{"compound": "TaVO₄", "space_group": "P2/c, no. 13", "method": "HSE06", "calculated energy band gap [eV]": 3.02}
{"compound": "(110)-oriented ScTiIrNi surface", "space_group": "F-43m, no. 216", "system": "d_slab = 8.8 Å", "method": "LDA", "calculated energy band gap [eV]": 0.00}
{"compound": "NaAl₃O₆H₂", "space_group": "R-3m, no. 166", "method": "HSE06", "calculated energy band gap [eV]": 7.26}
{"compound": "(010)-oriented HfNb₂B₄ surface", "space_group": "Immm, no. 71", "system": "d_slab = 8.3 Å", "method": "PBEsol", "calculated energy band gap [eV]": 0.00}